DFT results

- Ra3AlN3 (P63/m, no. 176): DFT (r2SCAN) magnetic moment per atom 0.00 μB per atom
- Ba3InN3 (P21/m, no. 11): DFT (r2SCAN) magnetic moment per atom 0.00 μB per atom
- Ba6Pt2PI3 (C2/m): r2SCAN+rVV10 magnetic moment per atom 0.07 μB per atom
- BaLa5Sn3 (P63/mcm, no. 193): DFT (r2SCAN) magnetic moment per atom 0.44 μB per atom
- K2TiO3 (Cmcm, no. 63): DFT (r2SCAN) magnetic moment per atom 0.00 μB per atom
- LuCoO3 perovskite (Pnma): DFT (r2SCAN) magnetic moment per atom 0.00 μB per atom
- TiVC (P3m1): DFT (r2SCAN) magnetic moment per atom 0.22 μB per atom
- Sn2CrTe2F2 (P-4m2, no. 115), +1.5% biaxial strain in the (001) plane: DFT-PBEsol (remark: not the ground state) magnetic moment per atom 0.00 μB per atom
- NiPd6Zn2 (Fmmm): DFT (r2SCAN) magnetic moment per atom 0.17 μB per atom
- Rb3Hg2Cl7 (I4/mmm, no. 139): DFT (r2SCAN) magnetic moment per atom 0.00 μB per atom
- Y2In3N5 (R3m, no. 160): DFT (r2SCAN) magnetic moment per atom 0.00 μB per atom
- UNI (P4/nmm): LDA (VWN) magnetic moment per atom 0.67 μB per atom
- Co4AlIn2Ge (Pmmm, no. 47), +3% biaxial strain in the (001) plane: optB88-vdW magnetic moment per atom 0.25 μB per atom
- Fe2Ni3Rh3 (Pmmm, no. 47): DFT (r2SCAN) magnetic moment per atom 1.35 μB per atom
- Ni3Si4O12 (P-1, no. 2): r2SCAN+U magnetic moment per atom 0.00 μB per atom
- Ag3Mn3VS8 (R-3m), -0.75% biaxial strain in the (0001) plane: BEEF-vdW magnetic moment per atom 0.80 μB per atom